Simulation summary

At the r²SCAN level, CaAg2TiS4 (I-42m, #121) shows a field gradient Vzz (Ti) of 0.63 ×10²¹ V/m², a field gradient's asymmetry (Ti) of 0.00, a quadrupole coupling size (Ti) of 3.79 MHz, a highest NQR line (Ti) of 0.812 MHz, a field gradient Vzz (S) of -3.29 ×10²¹ V/m² and a field gradient's asymmetry (S) of 0.92. At the r²SCAN level, KAgS2O7 (P-1) shows an energy above hull of 0.0 meV/atom, a cohesive energy of 4.13 eV/atom and a density of 3.41 g/cm³. According to r²SCAN, Rh3PdGa2 (Pmc2_1, #26) has an energy of formation of -0.52 eV per atom. According to r²SCAN, Ba2ZnMoN4 (Pmmn) has an energy of formation of -0.82 eV per atom. According to r²SCAN shifted to the HSE06 gap, cubic dipraseodymium trioxide (remark: 4f levels left out) has a refractive index at long wavelengths of 1.95, an electronic permittivity of 3.81, a refractive index at 589 nm of 1.99, a Abbe number of 36, an onset of direct absorption at 1 per μm of 5.12 eV and a theoretical onset above band gap of 0.08 eV. According to r²SCAN+rVV10, a film of GaSb (100) (F-43m) on YInO3 (10-10) (P6_3cm) has a work of separation of 1.21 J/m², a shortest distance across of 1.89 Å and an interface dipole of 1.31 eV. At the r²SCAN level, Sc2MgAl (Fm-3m, #225) (remark: metallic, and in good metals electrons carry most of the heat) shows an electronic thermal conductivity by Wiedemann Franz at 300 K of 34 W/(m K), a bulk over shear modulus of 1.45, a longitudinal sound speed of 6.81 km/s, a transverse sound speed of 4.08 km/s, a mean sound speed of 4.52 km/s, a Debye temperature of 489 K and a minimum lattice thermal conductivity of 1.1 W/(m K). According to r²SCAN, LaPtInGa2 (P4/nmm, #129) has a nearest neighbours (Pt–Ga) of 2.43 Å, a nearest neighbours (In–Ga) of 2.85 Å and a nearest neighbours (La–Ga) of 3.32 Å.